crystal	space group	theory	result
VO₅As	Pna2₁	r2SCAN	unit-cell volume 378.0 Å³; number of atoms in the cell 28; volume per atom 13.50 Å³
LaCuGe	P-6m2	r2SCAN	unit-cell volume (Z = 1) 66.15 Å³
Ta2AlC	R3m	r2SCAN	unit-cell volume (hexagonal axes, 12 atoms) 171.2 Å³
Ga4SnSb2Se	I-42m	r2SCAN+rVV10	unit-cell volume 440.6 Å³; number of atoms in the cell 16
Al₂Ga₃BAs₆	Cm	PET-OMAD-S (machine-learned potential)	unit-cell volume (Z = 2) 507.4 Å³; volume per atom 21.14 Å³
erniggliite (Tl₂As₂SnS₆)	-	MACE-MPA-0 (machine-learned potential)	unit-cell volume 299.6 Å³; number of atoms in the cell 11; volume per atom 27.24 Å³
orthorhombic PtSi	-	PBEsol	unit-cell volume 119.1 Å³; number of atoms in the cell 8; volume per atom 14.89 Å³
Ga₂Au₂Co	P3m1	r2SCAN	unit-cell volume 84.62 Å³; number of formula units Z 1
Ti₇HfSi₈	Cm	LDA	unit-cell volume 464.5 Å³; number of formula units Z 2; volume per atom 14.52 Å³
MoZr₂B₆	P6/mmm	r2SCAN	unit-cell volume (9 atoms) 87.73 Å³
Au₃Zr₂Ag	P4/mmm	HSE06	unit-cell volume 114.7 Å³; number of atoms in the cell 6
RbP₃	I4/mcm	PBEsol	unit-cell volume 511.7 Å³; number of atoms in the cell 16; volume per atom 31.98 Å³
NbLaO₄	I4₁/amd	r2SCAN	unit-cell volume (24 atoms) 396.2 Å³; volume per atom 16.51 Å³
SiH₃I	Pmn2₁	rVV10	unit-cell volume (10 atoms) 191.3 Å³
dolomite-type MgCdC₂O₆	R-3	r2SCANh	unit-cell volume (hexagonal axes) 306.9 Å³; number of formula units Z 3
IrHgF₆	R-3	PBEsol	unit-cell volume (hexagonal axes, 24 atoms) 346.2 Å³